| Formula | Symmetry | System | Functional | Remark | Result |
|---|---|---|---|---|---|
| Sc3Mn2Si3 | Cmcm | - | r²SCAN | - | modulus of rigidity 75 GPa; elastic modulus (E) 180 GPa |
| Cu$_{2}$O | Cmcm | (010)-oriented surface, terminated by Cu over O | r²SCAN | - | E$_{surf}$ 0.30 J m-2 |
| ZrTi$_{2}$NbN$_{4}$ | P2/m | - | r²SCAN | - | volume-normalized absorption cross section of a small nanosphere in water (400–700 nm) 48 μm²/μm³; volume-normalized absorption cross section of a small nanosphere in water (700–1350 nm) 1.5 μm²/μm³ |
| Cs2LaPuO6 | Fm-3m | - | r²SCAN+U | - | minimum plutonium–oxygen bond distance d$_{min}$ 2.02 Å; minimum lanthanum–oxygen bond distance d$_{min}$ 2.45 Å; minimum cesium–oxygen bond distance d$_{min}$ 3.17 Å |
| Nb$_{3}$Ni$_{4}$ | I4/mmm | - | r²SCAN | - | lattice parameter a 3.155 Å; c-axis length 19.37 Å; mass density 8.846 g/cm3; mean nearest-neighbour distance 2.582 Å; smallest first-neighbour distance of niobium 2.579 Å; longest Nb–X distance (X = first-shell neighbor) 3.155 Å |
| RbC$_{4}$O$_{2}$N$_{2}$H$_{3}$S | C2/m | 300 K | r²SCAN | - | v$_{median}$ of heat carriers along the axis of smallest κ 1.2 km/s |
| WAl4 | Cm | Al 2p core level, reference: aluminium, in space group 225 | r²SCAN | - | binding energy E$_{B}$ (E$_{F}$ = 0) 72.15 eV; binding energy shift ΔE$_{B}$ -0.55 eV; initial-state component of the XPS chemical shift -0.80 eV; BE shift due to core-hole screening 0.25 eV |
| a-Al$_{0.51}$B$_{0.49}$O$_{1.5}$ | - | - | r²SCAN+rVV10 | a learned potential made the glass | electronic dielectric constant 2.48; static dielectric constant 6.09 |
| C$_{12}$H$_{8}$CuN$_{10}$ | P2$_{1}$/c | - | r²SCAN+rVV10 shifted to the HSE06 gap | - | refractive index at 589 nm in a direction 20° from the a axis 1.70; refractive index for 589 nm light polarised parallel to the b-axis 1.72; refractive index at 589 nm at 11° to the c axis 1.82 |
| Mn$_{2}$GeI$_{6}$ | P-31m | - | r²SCAN+rVV10 | - | formation enthalpy -0.92 eV atom⁻¹ |
| Cu$_{2}$CdSiSe$_{2}$S$_{2}$ | C2 | phosphorus dopant on a silicon site (P$_{Si}$) | r²SCAN with HSE06 band edges | - | (+/0) defect level above the top of the valence band 1.43 eV; (+/0) defect level below the bottom of the conduction band 0.44 eV; (0/-) defect level above the top of the valence band 1.58 eV; (0/-) defect level below the bottom of the conduction band 0.28 eV |
| Dy$_{3}$AgGeS$_{7}$ | P6$_{3}$ | antimony dopant on a germanium site (Sb$_{Ge}$) | r²SCAN with HSE06 band edges | - | ZPL for capture of a valence-band hole (initial charge state 0) 1.67 eV; relaxation energy for hole capture in charge state 0 0.50 eV; average vibrational quantum for hole capture by a center of charge 0 30 meV; HR factor S, lower limit (h⁺ capture, charge state 0) 16.7; classical hole capture barrier (q = 0) 0.67 eV; emission peak energy for radiative hole capture in charge state 0 1.16 eV |
| Y$_{2}$AuIn | P4/mmm | (001)-oriented surface, terminated by In over Y | r²SCAN | - | work function 3.96 eV |
| TeO$_{3}$(11-20) grown on InP(110) | - | - | r²SCAN+rVV10 with HSE06 band edges | - | VBO (TeO$_{3}$ relative to InP) -2.52 eV; CBO (TeO$_{3}$ relative to InP) -0.750 eV |
| Cu$_{2}$ZnIn$_{2}$S$_{5}$ | Cm | electrons in the conduction band | HSE06 + SOC | - | Seebeck coefficient at 900 K and a carrier concentration of 1e+18 cm⁻³ -415 μV/K; Seebeck coefficient at 900 K and a carrier concentration of 1e+19 cm⁻³ -226 μV/K; Seebeck coefficient at 900 K and a carrier concentration of 1e+20 cm⁻³ -83 μV/K |
| KBaNiSbO$_{6}$ | P3m1 | - | a learned potential, on a structure that the potential relaxed and DFT didn't | - | volume after relaxation with a machine-learning interatomic potential instead of DFT 14.63 Å³ per atom; MLIP formation energy (MLIP-relaxed structure, no DFT relaxation) -1.818 eV atom⁻¹; MLIP energy above competing phases (MLIP-relaxed structure, no DFT relaxation) 98 meV per atom |